DFT-PBEsol run on CoCuLa2Ge4 [Pm] finished: cell volume (8 atoms) = 152.4 Å³, volume per atom = 19.05 Å³
PET-MAD-S 1.6 (machine-learned potential) run on TiHfSrBaO6 [F-43m] finished: cell volume = 530.5 Å³, number of formula units Z = 4, volume per atom = 13.26 Å³
PET-OMAD-S (machine-learned potential) run on WMoO6 [Cmmm] finished: cell volume V = 719.4 Å³, number of formula units Z = 6, volume per atom = 14.99 Å³
PET-OMat-S (machine-learned potential) run on B2 AlCo [Pm-3m] finished: cell volume = 23.18 Å³, number of atoms in the cell = 2
DFT-PBEsol run on Sn2Mg3S2 [R-3m] finished: conventional cell volume (hexagonal axes, 21 atoms) = 464.9 Å³
DFT (r2SCAN) run on CdIn2Te4 [I4/m] finished: volume of the unit cell = 511.1 Å³, number of formula units Z = 2
GFN1-xTB (tight binding) run on ordered Sn0.875Ge0.125 [P-43m] finished: cell volume = 261.3 Å³, number of atoms in the cell = 8, volume per atom = 32.66 Å³
DFT (r2SCAN) run on AcIr [Cmcm] finished: volume of the unit cell (Z = 4) = 210.8 Å³, volume per atom = 26.35 Å³
EAM (force field) run on Mo [Fm-3m] finished: unit-cell volume = 69.90 Å³, number of atoms in the cell = 4
DFT (r2SCAN) run on BeMn6Nb6Si3As2 [P3] finished: unit cell volume (Z = 1) = 259.9 Å³
HSEsol run on Al2RaSe4 [C2] finished: unit-cell volume (14 atoms) = 456.1 Å³, volume per atom = 32.58 Å³
DFT (r2SCAN) run on Ti2C [P-3m1] finished: unit cell volume (Z = 1) = 39.84 Å³
DFT-PBE run on ScYN2 [P4/mmm] finished: volume of the conventional unit cell = 52.96 Å³, number of atoms in the cell = 4, volume per atom = 13.24 Å³
DFT (r2SCAN) run on SnAg2Ca5 [I4/mcm] finished: unit cell volume (32 atoms) = 962.6 Å³
r2SCAN+rVV10 run on Y4SbTe2S [P2/m] finished: cell volume = 217.0 Å³, number of formula units Z = 1
r2SCAN+U+rVV10 run on NiTeF2 [R-3m] finished: unit cell volume (hexagonal axes) = 223.6 Å³, number of formula units Z = 3